Simulation summary

r2SCAN+U run on MnRh2TeO8 (P2/m) finished: hull distance = 38 meV atom⁻¹, DOS at E_F = 0.32 per eV per atom, bare linear specific-heat coefficient γ_b = 9.1 mJ/(mol K²), theoretical density = 6.72 g/cm3, energy of formation including the spin-orbit interaction = -1.255 eV atom⁻¹
r2SCAN meta-GGA run on La3Pt7Si4 (C2/m) finished: hull distance = 126 meV atom⁻¹, E_coh per atom = 6.09 eV atom⁻¹, DOS at E_F = 0.32 per eV per atom, bare linear specific-heat coefficient γ_b = 10.6 mJ/(mol K²), theoretical density = 12.15 g/cm3, energy of formation including the spin-orbit interaction = -1.045 eV atom⁻¹
r2SCAN meta-GGA run on Rh5VZn4 (P4/mmm) finished: hull distance = 41 meV atom⁻¹, E_coh per atom = 4.25 eV atom⁻¹, DOS at E_F = 0.55 per eV per atom, bare linear specific-heat coefficient γ_b = 13.0 mJ/(mol K²), theoretical density = 10.29 g/cm3
r2SCAN meta-GGA run on LaNi4As2 (R-3m) finished: hull distance = 62 meV atom⁻¹, E_coh per atom = 4.65 eV atom⁻¹, DOS at E_F = 0.59 per eV per atom, bare linear specific-heat coefficient γ_b = 9.66 mJ/(mol K²), theoretical density = 8.16 g/cm3
r2SCAN meta-GGA run on Ac2MnN4 (P21/m) finished: hull distance = 78 meV atom⁻¹, E_coh per atom = 5.25 eV atom⁻¹, DOS at E_F = 0.35 per eV per atom, bare linear specific-heat coefficient γ_b = 5.81 mJ/(mol K²), theoretical density = 8.01 g/cm3, energy of formation including the spin-orbit interaction = -1.041 eV atom⁻¹
r2SCAN+rVV10 run on InPS2Se2 (P1) finished: C_v(50 K) = 48.0 J/(mol K), C_v(100 K) = 84.0 J/(mol K), C_v(200 K) = 119.4 J/(mol K), C_v(298 K) = 133.2 J/(mol K), C_v(600 K) = 145.2 J/(mol K), C_v(1000 K) = 148.2 J/(mol K)
PET-MAD, harmonic, at constant volume, on a structure that the potential relaxed and DFT didn't run on ordered ScSn0.5Ge0.5 (C2/m) finished: MLIP harmonic C_V(298 K) = 47.0 J/(mol K)
PBEsol+DMFT run on ordered Ta1.5Nb0.5WAg (Pmm2) finished: electronic heat capacity coefficient = 9.640 mJ/(mol K²)
r2SCAN+rVV10, harmonic run on GeSi2Sr2Zn (Pmm2) finished: band-edge frequency ratio f_upper/f_lower of the first phononic bandgap calculated with r2SCAN (1 if no gap exists) = 1.17, r2SCAN ZPE = 31.6 meV atom⁻¹, entropy of lattice vibrations at 298 K at the r2SCAN level = 204.6 J/(mol K)
r2SCAN meta-GGA run on Cr2In5Ti4 (P2/m) finished: hull distance = 111 meV atom⁻¹, E_coh per atom = 3.53 eV atom⁻¹, DOS at E_F = 0.45 per eV per atom, bare linear specific-heat coefficient γ_b = 11.6 mJ/(mol K²), theoretical density = 6.91 g/cm3
PBEsol+DMFT run on MoPt3 (Pm-3m), on the lattice of CrPt3 finished: electronic heat capacity coefficient = 22.328 mJ/(mol K²)
r2SCAN+rVV10 run on CaLaSe2 (P4/mmm) finished: hull distance = 49 meV atom⁻¹, E_coh per atom = 5.22 eV atom⁻¹, DOS at E_F = 0.34 per eV per atom, bare linear specific-heat coefficient γ_b = 3.24 mJ/(mol K²), theoretical density = 5.16 g/cm3